Simulation summary

Crystal	Space group	Case	Method	Remark	Result
Sb2PTe3	Cm	same cell size and shape as As2PTe3	r2SCAN+D3(BJ)	-	calculated band gap E_g 0.0 eV
Ge3Sb4O12	I-43d	-	HSE	-	calculated band gap E_g 4.8 eV
Tb contact to GaN (10-10)	-	-	r2SCAN with HSE06 band edges	this method failed its lab check; 4f levels left out	n-type SBH 1.28 eV; p-type SBH 1.88 eV
NaPuBr6	R-3	-	r2SCAN+U	-	Pu spin moment magnitude (with SOC) 3.46 Bohr magnetons
Ba2NbWN5	Cmc21	-	r²SCAN	-	gravimetric heat capacity at constant volume (298 K) 0.280 J/g·K
BaIr2Sb2	P21/m	Ir-193 Moessbauer spectrometry	r²SCAN	-	average Mössbauer isomer shift (IS) referenced to iridium metal -0.38 mm/s
Ag2Au3In	Cmmm	-	HSE	-	calculated band gap E_g 0.0 eV
BaFe2(P2O7)2	C2/c	-	r2SCAN+U	-	modulus of elasticity in shear 47.6 GPa; Young's modulus of elasticity 114 GPa; lateral contraction ratio ν 0.20; volumetric mass density 3.76 g/cc; K 60.6 GPa; universal elastic anisotropy index 0.90
Rh2PdSn4	C2/m	-	r²SCAN	-	11 component of the elastic stiffness tensor in Voigt notation 232 GPa; 12 component of the elastic stiffness tensor in Voigt notation 82.9 GPa; 13 component of the elastic stiffness tensor in Voigt notation 72.4 GPa; 22 component of the elastic stiffness tensor in Voigt notation 107 GPa; 23 component of the elastic stiffness tensor in Voigt notation 81.5 GPa; 33 component of the elastic stiffness tensor in Voigt notation 155 GPa
Rb3Mg2SnCl9	P-3m1	-	r2SCAN+rVV10	-	number of 4p electrons per rubidium atom in filled states 6.0; DOS-weighted average of E − E_VBM over occupied Rb 4p states -10.07 eV; number of 5s electrons per tin atom in filled states 1.9; DOS-weighted average of E − E_VBM over occupied Sn 5s states -4.27 eV; number of 5p electrons per tin atom in filled states 1.3; number of 3p electrons per chlorine atom in filled states 5.7
PuTaN3	Pnma	-	r²SCAN	-	NN Ta–N separation 2.06 Å; NN Pu–N separation 2.29 Å
Hf2Si contact to Si (110), with interfacial Ga	-	-	r²SCAN	-	interfacial energy σ 0.92 J/m²